DFT results

With MACE-MPA-0 (machine-learned potential), we obtain for Sr₃SiO [Imma] a cell volume of 511.7 Å³, a number of atoms in the cell of 20 and a volume per atom of 25.58 Å³. With HSE03, we obtain for SrMgAgSn₂ intermetallic [I4̄m2] a cell volume of 267.6 Å³, a number of formula units Z of 2 and a volume per atom of 26.76 Å³. With BLYP, we obtain for pyrite FeS2 [Pa-3] a cell volume (Z = 4) of 169.9 Å³. With DFT (PBE), we obtain for PrOs₄Si₂ (praseodymium osmium silicide) [P4₂/mnm] a cell volume of 227.6 Å³ and a number of atoms in the cell of 14. With DFT (PBEsol), we obtain for ordered Ta₀.₅Nb₀.₅Sb [Imm2] a cell volume (8 atoms) of 165.5 Å³ and a volume per atom of 20.69 Å³. With DFT (PBE), we obtain for TbCoBi3 [Pbcm] a cell volume (Z = 4) of 511.0 Å³. Calculations on Hf₄Au₂CN [P3̄m1] with r2SCAN meta-GGA yield a cell volume (8 atoms) of 128.9 Å³. Calculations on Zr₂NS [P6₃/mmc] with r2SCAN meta-GGA yield a cell volume (8 atoms) of 119.9 Å³.